We ran BLYP on Rb2PdH4 (space group P42/mnm) and found that its ΔH_f is -0.43 eV/atom.
When NaCoRuCl6 (space group C2) is calculated with r2SCAN+U, the conduction-band effective mass is 47.00 m₀.
We ran DFT (r2SCAN) on ScHf2Zn6 (space group P6/mmm) and found that its worst-axis resistivity scaling figure of merit ρ_0 × λ is 17.2 ×10⁻¹⁶ Ω m².
When the (100) surface of Rb2V3O8 (space group P4bm) (ending in O over Rb) is calculated with r2SCAN+U, the energy of filled surface states above the top of the valence band is 0.22 eV and the direction-averaged surface stress (tensile positive) is 0.9 N/m.